Simulation summary

r2SCAN + SOC run on Ba3GeO4 [Pmn21] finished: hole-band spin splitting = 0.00 meV, energy separation of the spin-split conduction bands = 0.00 meV
r2SCAN + SOC run on NaVO2F2 [P21] finished: hole-band spin splitting = 0.00 meV, energy separation of the spin-split conduction bands = 0.00 meV
r2SCAN + SOC run on monoclinic AgPO3 [P21/c] finished: hole-band spin splitting = 0.00 meV, valence-band linear Rashba/Dresselhaus spin-splitting coefficient = 0.00 eV Å, energy separation of the spin-split conduction bands = 0.00 meV, spin-splitting coefficient α_CB = 0.00 eV Å
r2SCAN + SOC run on 2-MnP4 [P-1] finished: hole-band spin splitting = 0.00 meV, valence-band linear Rashba/Dresselhaus spin-splitting coefficient = 0.00 eV Å, energy separation of the spin-split conduction bands = 0.00 meV, spin-splitting coefficient α_CB = 0.00 eV Å
r2SCAN + SOC run on orthorhombic K2GaB5O10·4H2O [C2221] finished: hole-band spin splitting = 0.00 meV, energy separation of the spin-split conduction bands = 0.00 meV
r2SCAN + SOC run on triclinic C6H10N8O5 [P-1] finished: hole-band spin splitting = 0.00 meV, valence-band linear Rashba/Dresselhaus spin-splitting coefficient = 0.00 eV Å, energy separation of the spin-split conduction bands = 0.00 meV, spin-splitting coefficient α_CB = 0.00 eV Å
r2SCAN + SOC run on tetragonal CdP2 finished: hole-band spin splitting = 22 meV, energy separation of the spin-split conduction bands = 2 meV
r2SCAN + SOC run on orthorhombic RbSF5 [Pnma] finished: hole-band spin splitting = 0.00 meV, valence-band linear Rashba/Dresselhaus spin-splitting coefficient = 0.00 eV Å, energy separation of the spin-split conduction bands = 0.00 meV, spin-splitting coefficient α_CB = 0.00 eV Å
r2SCAN + SOC run on monoclinic (NH4)2InF5 [C2/c] finished: hole-band spin splitting = 0.00 meV, valence-band linear Rashba/Dresselhaus spin-splitting coefficient = 0.00 eV Å, energy separation of the spin-split conduction bands = 0.00 meV, spin-splitting coefficient α_CB = 0.00 eV Å
r2SCAN + SOC run on tetragonal InGe2TaO8 [I-4m2] finished: hole-band spin splitting = 0.00 meV, energy separation of the spin-split conduction bands = 0.00 meV
r2SCAN + SOC run on trigonal KPbYBr6 [P-31c] finished: hole-band spin splitting = 0.00 meV, valence-band linear Rashba/Dresselhaus spin-splitting coefficient = 0.00 eV Å, energy separation of the spin-split conduction bands = 0.00 meV, spin-splitting coefficient α_CB = 0.00 eV Å
r2SCAN + SOC run on triclinic C12H28O4P2Se4 [P-1] finished: hole-band spin splitting = 0.00 meV, valence-band linear Rashba/Dresselhaus spin-splitting coefficient = 0.00 eV Å, energy separation of the spin-split conduction bands = 0.00 meV, spin-splitting coefficient α_CB = 0.00 eV Å
r2SCAN + SOC run on monoclinic CaMgSi2O6 [C2/c] finished: hole-band spin splitting = 0.00 meV, valence-band linear Rashba/Dresselhaus spin-splitting coefficient = 0.00 eV Å, energy separation of the spin-split conduction bands = 0.00 meV, spin-splitting coefficient α_CB = 0.00 eV Å
r2SCAN + SOC run on cubic Fr2AgScCl6 [Fm-3m] finished: hole-band spin splitting = 0.00 meV, valence-band linear Rashba/Dresselhaus spin-splitting coefficient = 0.00 eV Å, energy separation of the spin-split conduction bands = 0.00 meV, spin-splitting coefficient α_CB = 0.00 eV Å
r2SCAN + SOC run on Bi4TeS5 [C2/m] finished: hole-band spin splitting = 0.00 meV, valence-band linear Rashba/Dresselhaus spin-splitting coefficient = 0.00 eV Å, energy separation of the spin-split conduction bands = 0.00 meV, spin-splitting coefficient α_CB = 0.00 eV Å
r2SCAN + SOC run on monoclinic Tl2V8O21 [C2/m] finished: hole-band spin splitting = 0.00 meV, valence-band linear Rashba/Dresselhaus spin-splitting coefficient = 0.00 eV Å, energy separation of the spin-split conduction bands = 0.00 meV, spin-splitting coefficient α_CB = 0.00 eV Å
r2SCAN + SOC run on hexagonal SrLuGe4N7 [P63mc] finished: hole-band spin splitting = 0.00 meV, energy separation of the spin-split conduction bands = 0.00 meV
r2SCAN + SOC run on YAs3O9 [Cc] finished: hole-band spin splitting = 0.00 meV, energy separation of the spin-split conduction bands = 0.00 meV
r2SCAN + SOC run on KCuZnS2 [Cmme] finished: hole-band spin splitting = 0.00 meV, valence-band linear Rashba/Dresselhaus spin-splitting coefficient = 0.00 eV Å, energy separation of the spin-split conduction bands = 0.00 meV, spin-splitting coefficient α_CB = 0.00 eV Å
r2SCAN + SOC run on cubic NaLiBa2H6 [Fm-3m] finished: hole-band spin splitting = 0.00 meV, valence-band linear Rashba/Dresselhaus spin-splitting coefficient = 0.00 eV Å, energy separation of the spin-split conduction bands = 0.00 meV, spin-splitting coefficient α_CB = 0.00 eV Å
r2SCAN + SOC run on K2PbCl8 [C2/m] finished: hole-band spin splitting = 0.00 meV, valence-band linear Rashba/Dresselhaus spin-splitting coefficient = 0.00 eV Å, energy separation of the spin-split conduction bands = 0.00 meV, spin-splitting coefficient α_CB = 0.00 eV Å
r2SCAN + SOC run on orthorhombic K5AsS4Br2 [Amm2] finished: hole-band spin splitting = 4 meV, energy separation of the spin-split conduction bands = 0.00 meV
r2SCAN + SOC run on triclinic C14H32MgN10O16 [P-1] finished: hole-band spin splitting = 0.00 meV, valence-band linear Rashba/Dresselhaus spin-splitting coefficient = 0.00 eV Å, energy separation of the spin-split conduction bands = 0.00 meV, spin-splitting coefficient α_CB = 0.00 eV Å
r2SCAN + SOC run on triclinic K2RaBr6 [P-1] finished: hole-band spin splitting = 0.00 meV, valence-band linear Rashba/Dresselhaus spin-splitting coefficient = 0.00 eV Å, energy separation of the spin-split conduction bands = 0.00 meV, spin-splitting coefficient α_CB = 0.00 eV Å
r2SCAN + SOC run on C10H6Cd2O10 [C2/c] finished: hole-band spin splitting = 0.00 meV, valence-band linear Rashba/Dresselhaus spin-splitting coefficient = 0.00 eV Å, energy separation of the spin-split conduction bands = 0.00 meV, spin-splitting coefficient α_CB = 0.00 eV Å
r2SCAN + SOC run on rhombohedral Na2Mg(CO3)2 [R-3] finished: hole-band spin splitting = 0.00 meV, valence-band linear Rashba/Dresselhaus spin-splitting coefficient = 0.00 eV Å, energy separation of the spin-split conduction bands = 0.00 meV, spin-splitting coefficient α_CB = 0.00 eV Å
r2SCAN + SOC run on orthorhombic Sr2MgCrN4 [Pmmn] finished: hole-band spin splitting = 0.00 meV, valence-band linear Rashba/Dresselhaus spin-splitting coefficient = 0.00 eV Å, energy separation of the spin-split conduction bands = 0.00 meV, spin-splitting coefficient α_CB = 0.00 eV Å
r2SCAN + SOC run on In4SeS5 [Pmmn] finished: hole-band spin splitting = 0.00 meV, valence-band linear Rashba/Dresselhaus spin-splitting coefficient = 0.00 eV Å, energy separation of the spin-split conduction bands = 0.00 meV, spin-splitting coefficient α_CB = 0.00 eV Å
r2SCAN + SOC run on triclinic C12H17FN2O3 [P-1] finished: hole-band spin splitting = 0.00 meV, valence-band linear Rashba/Dresselhaus spin-splitting coefficient = 0.00 eV Å, energy separation of the spin-split conduction bands = 0.00 meV, spin-splitting coefficient α_CB = 0.00 eV Å
r2SCAN + SOC run on orthorhombic Al2Mo3O12 [Pbcn] finished: hole-band spin splitting = 0.00 meV, valence-band linear Rashba/Dresselhaus spin-splitting coefficient = 0.00 eV Å, energy separation of the spin-split conduction bands = 0.00 meV, spin-splitting coefficient α_CB = 0.00 eV Å
r2SCAN + SOC run on monoclinic S5I2O18 [C2/c] finished: hole-band spin splitting = 0.00 meV, valence-band linear Rashba/Dresselhaus spin-splitting coefficient = 0.00 eV Å, energy separation of the spin-split conduction bands = 0.00 meV, spin-splitting coefficient α_CB = 0.00 eV Å
r2SCAN + SOC run on tetragonal Cs2OsO2Cl4 [I4/mmm] finished: hole-band spin splitting = 0.00 meV, valence-band linear Rashba/Dresselhaus spin-splitting coefficient = 0.00 eV Å, energy separation of the spin-split conduction bands = 0.00 meV, spin-splitting coefficient α_CB = 0.00 eV Å